Within r2SCAN+rVV10, K3Ce3InS8 in R-3m is found to have an energy above hull (E_hull) of 49 meV atom⁻¹, a cohesive energy of 4.69 eV atom⁻¹, an electronic density of states at the Fermi level N(E_F) of 1.00 per eV per atom, an unrenormalised electronic heat capacity coefficient of 35.4 mJ/(mol K²) and a crystal density of 3.56 g/cc.
Within r2SCAN+rVV10, Y3Sb2As in I4/mmm is found to have an energy above hull (E_hull) of 34 meV atom⁻¹, a cohesive energy of 5.13 eV atom⁻¹, an electronic density of states at the Fermi level N(E_F) of 0.11 per eV per atom, an unrenormalised electronic heat capacity coefficient of 1.50 mJ/(mol K²), a crystal density of 5.81 g/cc and a spin-orbit-corrected formation energy per atom of -1.514 eV atom⁻¹.
Ti3Ni3Pt2 in Pmmm was studied in DFT (r2SCAN), where its energy above hull (E_hull) equals 83 meV atom⁻¹, its cohesive energy equals 5.57 eV atom⁻¹, its electronic density of states at the Fermi level N(E_F) equals 0.61 per eV per atom, its unrenormalised electronic heat capacity coefficient equals 11.52 mJ/(mol K²), its crystal density equals 10.88 g/cc and its spin-orbit-corrected formation energy per atom equals -0.650 eV atom⁻¹.
Within r2SCAN+U+rVV10, TlCrBrCl2 in P4/mmm is found to have an energy above hull (E_hull) of 23 meV atom⁻¹, an electronic density of states at the Fermi level N(E_F) of 0.16 per eV per atom, an unrenormalised electronic heat capacity coefficient of 1.90 mJ/(mol K²), a crystal density of 5.35 g/cc and a spin-orbit-corrected formation energy per atom of -1.129 eV atom⁻¹.
Within DFT (r2SCAN), HfPd2Bi in P4/mmm is found to have an energy above hull (E_hull) of 76 meV atom⁻¹, a cohesive energy of 4.77 eV atom⁻¹, an electronic density of states at the Fermi level N(E_F) of 0.34 per eV per atom, an unrenormalised electronic heat capacity coefficient of 3.20 mJ/(mol K²), a crystal density of 12.71 g/cc and a spin-orbit-corrected formation energy per atom of -0.528 eV atom⁻¹.
Within DFT (r2SCAN), La8CoRhPd2 in P2/m is found to have an energy above hull (E_hull) of 88 meV atom⁻¹, a cohesive energy of 4.53 eV atom⁻¹, an electronic density of states at the Fermi level N(E_F) of 0.81 per eV per atom, an unrenormalised electronic heat capacity coefficient of 22.8 mJ/(mol K²) and a crystal density of 6.53 g/cc.
Within DFT (r2SCAN), Ca3Pd4As4 in Immm is found to have an energy above hull (E_hull) of 20 meV atom⁻¹, a cohesive energy of 4.05 eV atom⁻¹, an electronic density of states at the Fermi level N(E_F) of 0.44 per eV per atom, an unrenormalised electronic heat capacity coefficient of 11.4 mJ/(mol K²) and a crystal density of 6.34 g/cc.
HfZrCo2H6 in Amm2 was studied in DFT (r2SCAN), where its energy above hull (E_hull) equals 0.0 meV atom⁻¹, its cohesive energy equals 3.97 eV atom⁻¹, its electronic density of states at the Fermi level N(E_F) equals 0.27 per eV per atom, its unrenormalised electronic heat capacity coefficient equals 6.3 mJ/(mol K²), its crystal density equals 8.34 g/cc and its spin-orbit-corrected formation energy per atom equals -0.419 eV atom⁻¹.